Computed values

Compound  Space group  Method  Result
tetragonal Ge3LaRu  #107  r²SCAN  maximum phonon frequency 286 cm⁻¹; average phonon frequency 151 cm⁻¹; TD derived from the average phonon frequency 291 K; max. phononic bandgap width 0 cm⁻¹; zero-point energy (ZPE) 28.2 meV/atom; cv at 298 K 0.259 J/(g K)
SrBi2Ta2O9(110) (Cmc21) on Ba3MgNb2O9(10-12) (P-3m1)  -  r2SCAN+rVV10 with HSE06 band edges  valence band offset ΔEv (positive if lower in Ba3MgNb2O9) -0.18 eV; conduction band offset ΔEc (positive if lower in Ba3MgNb2O9) -0.71 eV